1. triclinic Na₄PuO₄(OH)₃·2H₂O (P-1): r2SCAN B/G ratio 2.31, longitudinal speed of sound 4.03 km/s, transverse elastic wave velocity vt 2.11 km/s, Debye sound velocity vD 2.36 km/s, Debye temperature TD 317 K, glass limit of κ_lat 0.94 W/m·K
2. low-temperature tetragonal (LTT) Nd₂NiO₄: r2SCAN+U B/G ratio 2.82, longitudinal speed of sound 5.41 km/s, transverse elastic wave velocity vt 2.66 km/s, Debye sound velocity vD 2.98 km/s, Debye temperature TD 376 K, glass limit of κ_lat 1.1 W/m·K
3. rhombohedral Ni₃Ga₂Te₂ (R-3m): r2SCAN (remark: metallic, and in good metals electrons carry most of the heat) B/G ratio 1.71, longitudinal speed of sound 3.15 km/s, transverse elastic wave velocity vt 1.81 km/s, Debye sound velocity vD 2.01 km/s, Debye temperature TD 219 K, glass limit of κ_lat 0.51 W/m·K
4. tetragonal YSc₂In (P4/mmm): r2SCAN (remark: metallic, and in good metals electrons carry most of the heat) B/G ratio 1.57, longitudinal speed of sound 4.67 km/s, transverse elastic wave velocity vt 2.74 km/s, Debye sound velocity vD 3.04 km/s, Debye temperature TD 309 K, glass limit of κ_lat 0.66 W/m·K
5. tetragonal La₃Mg₂ (I4/mmm): r2SCAN (remark: metallic, and in good metals electrons carry most of the heat) B/G ratio 1.48, longitudinal speed of sound 3.51 km/s, transverse elastic wave velocity vt 2.09 km/s, Debye sound velocity vD 2.32 km/s, Debye temperature TD 215 K, glass limit of κ_lat 0.42 W/m·K
6. orthorhombic Ba₆SrMg₅ (Immm): r2SCAN (remark: metallic, and in good metals electrons carry most of the heat) B/G ratio 1.77, longitudinal speed of sound 2.84 km/s, transverse elastic wave velocity vt 1.61 km/s, Debye sound velocity vD 1.79 km/s, Debye temperature TD 151 K, glass limit of κ_lat 0.27 W/m·K
7. cubic RuTeSe (P2₁3): r2SCAN B/G ratio 1.45, longitudinal speed of sound 5.43 km/s, transverse elastic wave velocity vt 3.26 km/s, Debye sound velocity vD 3.61 km/s, Debye temperature TD 396 K, glass limit of κ_lat 0.90 W/m·K
8. tetragonal Sc₂CuSb₄ (P-4m2): r2SCAN (remark: metallic, and in good metals electrons carry most of the heat) B/G ratio 2.40, longitudinal speed of sound 4.23 km/s, transverse elastic wave velocity vt 2.19 km/s, Debye sound velocity vD 2.45 km/s, Debye temperature TD 256 K, glass limit of κ_lat 0.59 W/m·K
9. hexagonal Sc₄GaSnC₂ (P-6m2): r2SCAN (remark: metallic, and in good metals electrons carry most of the heat) B/G ratio 1.42, longitudinal speed of sound 6.43 km/s, transverse elastic wave velocity vt 3.87 km/s, Debye sound velocity vD 4.28 km/s, Debye temperature TD 489 K, glass limit of κ_lat 1.2 W/m·K
10. hexagonal MnAl₆Si₂ (P-62m): r2SCAN (remark: metallic, and in good metals electrons carry most of the heat) B/G ratio 1.77, longitudinal speed of sound 7.02 km/s, transverse elastic wave velocity vt 3.98 km/s, Debye sound velocity vD 4.43 km/s, Debye temperature TD 530 K, glass limit of κ_lat 1.3 W/m·K
11. tetragonal CaLa₂P₂ (P4/mbm): r2SCAN+rVV10 (remark: metallic, and in good metals electrons carry most of the heat) B/G ratio 1.58, longitudinal speed of sound 5.02 km/s, transverse elastic wave velocity vt 2.94 km/s, Debye sound velocity vD 3.26 km/s, Debye temperature TD 328 K, glass limit of κ_lat 0.69 W/m·K
12. hexagonal Ru₃Rh (P-6m2): r2SCAN (remark: metallic, and in good metals electrons carry most of the heat) B/G ratio 1.81, longitudinal speed of sound 6.71 km/s, transverse elastic wave velocity vt 3.78 km/s, Debye sound velocity vD 4.21 km/s, Debye temperature TD 526 K, glass limit of κ_lat 1.4 W/m·K